DFT results

Compound	Symmetry	Functional	Result
Sn3Ge5	P-43m	PET-OMat-S (machine-learned potential)	unit cell volume (8 atoms) 227.8 Å³; volume per atom 28.48 Å³
In4N3F3	I213	HSE06 hybrid DFT	unit-cell volume (Z = 8) 1123 Å³
Fe-Co compound FeCo₂	P-3m1	r2SCAN meta-GGA	volume of the unit cell (Z = 1) 33.69 Å³; volume per atom 11.23 Å³
magnesium zirconium oxide (MgZrO₃)	Cm	rigid-ion Morse (force field)	volume of the conventional unit cell (30 atoms) 364.9 Å³
F1 Mg1 Rb1 S1	Cmcm	r2SCAN+rVV10	conventional cell volume (Z = 4) 360.6 Å³
TlSbTeO6	P312	r2SCAN meta-GGA	unit-cell volume (Z = 1) 150.5 Å³; volume per atom 16.72 Å³
C1 N1 Nb1 Ti1	R3m	DFT (PBEsol)	unit cell volume (hexagonal axes) 122.5 Å³; number of formula units Z 3; volume per atom 10.21 Å³
Sc-Ni-Zn compound Sc₁₂Ni₃Zn₄	R3	DFT (PBE)	cell volume V (hexagonal axes, 57 atoms) 1142 Å³
rubidium iridium sulfide (RbIrS₂)	R3m	r2SCAN meta-GGA	volume of the conventional unit cell (hexagonal axes) 254.8 Å³; number of atoms in the cell 12; volume per atom 21.23 Å³
yttrium bismuth chloride (Y₂BiCl)	P6₃/mmc	r2SCAN meta-GGA	unit cell volume 212.1 Å³; number of formula units Z 2
InAlPSb	P3m1	PW91	unit cell volume 113.6 Å³; number of formula units Z 1; volume per atom 28.41 Å³
chromium cobalt arsenide (Cr₃CoAs₄)	P2/m	MACE-MPA-0 (machine-learned potential)	unit-cell volume (8 atoms) 125.7 Å³
As8 Ba8 Ca1 F8 Zn7	I-4m2	r2SCANh	conventional cell volume (64 atoms) 1413 Å³
Ca2PtAu	P4/mmm	MACE-MPA-0 (machine-learned potential)	unit-cell volume 90.54 Å³; number of atoms in the cell 4; volume per atom 22.63 Å³
C15 NbCr2	Fd-3m	r2SCAN meta-GGA	conventional cell volume (Z = 8) 330.5 Å³
Fr-Rb-Ag compound Fr₃RbAg₄	Pmmm	DFT (PBEsol)	volume of the unit cell (8 atoms) 319.5 Å³
strontium niobium arsenide (Sr₃Nb₂As₄)	P2₁/c	r2SCAN meta-GGA	volume of the unit cell (Z = 4) 972.4 Å³
La2B3C	Imm2	r2SCAN meta-GGA	cell volume 154.7 Å³; number of formula units Z 2
CsAu	Pm-3m	r2SCAN+rVV10	volume of the unit cell (Z = 1) 73.56 Å³
Ba2TiVS6	P-3m1	DFT (PBEsol)	unit cell volume 213.1 Å³; number of formula units Z 1
palladium silicide (PdSi₂)	C2/m	DFT-LDA	volume of the conventional unit cell 182.0 Å³; number of atoms in the cell 12
Co5 Ge1 Ni1 Si1	P2₁/m	r2SCAN meta-GGA	volume of the unit cell (16 atoms) 176.6 Å³
gadolinium molybdenum oxide (Gd₂Mo₂O₇)	Fd-3m	r2SCAN meta-GGA	cell volume V (88 atoms) 1109 Å³
As1 Ga1 In2 P2	P3m1	DFT-LDA	unit cell volume (6 atoms) 144.9 Å³